Simulation summary

## trigonal BaSrZn₂O₂Se₂ [P3m1, No. 156], N-on-Se substitution, 1b site (1/3, 2/3, 0.21)
r2SCAN with HSE06 band edges results
emission FWHM at 300 K for electron capture in charge state 0: 0.51 eV

## rhombohedral Ca₂Al₃Ge [R3̄m, No. 166]
DFT (r2SCAN) results
average Bader charge of Ca: 1.28 e
average Bader charge of Al: -0.26 e
average Bader charge of Ge: -1.78 e

## cubic TiN (100) grown on tetragonal WB (112), fit 2
r2SCAN+rVV10 results
work of separation per unit area: 2.61 J/m2
shortest interatomic distance across the interface: 2.09 Å
contact potential difference V_CPD: -1.95 eV

## Sc2Pt3Si2 [Pbam], electrons
HSE06 with spin–orbit coupling results
maximum PF/τ at 300 K: 0.35 ×10¹⁰ W/(m K² s)
maximum PF/τ at 600 K: 0.63 ×10¹⁰ W/(m K² s)
maximum PF/τ at 900 K: 0.42 ×10¹⁰ W/(m K² s)

## tetragonal TiIr₂Cu [P4/mmm, No. 123], neutral vacancy on the Ir sublattice, relative to the pure elements, supercell of 32 atoms
AM05 results
remark: doubtful: it includes the strain energy of another functional's geometry
E_f: 2.23 eV

## P in place of Ge or Si at the interface of C49-TiSi2(010) on Si0.5Ge0.5(001), 1.62×10¹⁴ per cm²
DFT (r2SCAN) results
remark: an idealized interface; this method failed its lab check
n-type Schottky barrier ΦBn: 0.46 eV
SBH for holes: 0.13 eV

## monoclinic Ag₃AlF₆ (silver hexafluoroaluminate) [P2₁/c, No. 14]
DFT (r2SCAN) results
elastic constant C44: 11.7 GPa
elastic constant C55: 12.2 GPa
elastic constant C66: 7.9 GPa
elastic constant C15: 5.0 GPa
elastic constant C25: 6.2 GPa
elastic constant C35: 15.3 GPa

## Cu3Au-type Mn₃Sb
DFT (r2SCAN) results
atomic volume: 16.3 Å3/atom

## orthorhombic MnAsO₄ (manganese(III) arsenate) [Pnma, No. 62]
r2SCAN+U results
E_form: -1.66 eV/atom

## γ-selenium(IV) oxide
r2SCAN+rVV10 results
minimum Se–O interatomic distance: 1.62 Å

## orthorhombic Ag₅Au₂Ge [Pbam, No. 55]
DFT (r2SCAN) results
Ag 4d PDOS at EF (states/eV/Ag atom): 0.050
Au 5d PDOS at EF (states/eV/Au atom): 0.096
Ge 4s PDOS at EF (states/eV/Ge atom): 0.096
Ge 4p PDOS at EF (states/eV/Ge atom): 0.69

## monoclinic Nb₂Se₃ [P2₁/m, No. 11]
DFT (r2SCAN) results
lightness (L*): 68
CIELAB red-green coordinate a*: 1
CIELAB b*: 0.00
CIE 1976 a,b chroma: 1